According to r²SCAN, Zr3TiRh4 [P4/mmm] has an energy above hull of 96 meV/atom, a cohesive energy of 6.22 eV/atom, a states at Fermi level of 1.20 per eV per atom, an unenhanced Sommerfeld coefficient of 22.56 mJ/(mol K²) and a density of 9.04 g/cm³.
According to PBEsol+DMFT, the Ni₆RhW (100) surface [I4/mmm] (t_film = 3.6 Å) has an electronic heat capacity coefficient γ of 66.848 mJ/(mol K²).
At the r²SCAN level, SnPt₂Pd₂ [C2/m] shows an energy above hull of 47 meV/atom, a cohesive energy of 4.90 eV/atom, a states at Fermi level of 0.54 per eV per atom, an unenhanced Sommerfeld coefficient of 6.35 mJ/(mol K²), a density of 15.03 g/cm³ and a formation energy with spin-orbit coupling of -0.317 eV/atom.
At the r²SCAN level, CuTi₃O [Cmcm] shows an energy above hull of 27 meV/atom, a cohesive energy of 5.41 eV/atom, a states at Fermi level of 0.74 per eV per atom, an unenhanced Sommerfeld coefficient of 8.75 mJ/(mol K²) and a density of 5.71 g/cm³.
At the a learned potential, harmonic, on a structure that the potential relaxed and DFT didn't level, GaCoFe₃ [R-3m] shows a ratio of the lowest phonon gap's upper edge to its lower (1 if there is no gap) by a learned potential of 1, a zero-point energy by a learned potential of 38.9 meV per atom and a vibrational entropy at 298 K by a learned potential of 136.0 J/(mol K).
At the r²SCAN level, Pd₂ThSi₂ [I4/mmm] shows a vibrational entropy (50 K) of 20.5 J/(mol K), a vibrational entropy (100 K) of 61.0 J/(mol K), a vibrational entropy (200 K) of 125.0 J/(mol K), a vibrational entropy (298 K) of 169.5 J/(mol K), a vibrational entropy (600 K) of 253.0 J/(mol K) and a vibrational entropy (1000 K) of 316.0 J/(mol K).
According to PBEsol+DMFT, Ga₂CuIr₂CrTi₂ [P-4m2] (uniaxial [100] strain of +1%) has an electronic heat capacity coefficient γ of 42.712 mJ/(mol K²).
At the PBEsol+DMFT level, the (110) surface of CoPtSi [F-43m] (5.8 Å film) shows an electronic heat capacity coefficient γ of 54.03 mJ/(mol K²).